When La6Ag2Au (space group P-3m1) is calculated with r2SCAN, the electric field gradient (EFG) Vzz at silver nuclei is 3.18 ×10²¹ V/m² and the quadrupole asymmetry parameter for silver is 0.00.
We ran r2SCAN on ScRhAl (space group Imma) and found that its electric field gradient (EFG) Vzz at aluminum nuclei is -1.73 ×10²¹ V/m², its quadrupole asymmetry parameter for aluminum is 0.57, its Al NQCC (absolute value) is 6.15 MHz and its max. NQR freq. (Al) is 1.75 MHz.